[SCAN] Co7Al (Fm-3m), +1.6% (001) biaxial strain: net magnetic moment = 1.39 μB per atom